Calculated properties

DFT (r2SCAN) run on AlPt2Sr2 in C2/c finished: elastic stiffness C44 = 31.1 GPa, elastic stiffness C55 = 39.7 GPa, elastic stiffness C66 = 35.9 GPa, elastic stiffness C15 = -7.1 GPa, elastic stiffness C25 = 2.3 GPa, elastic stiffness C35 = -7.9 GPa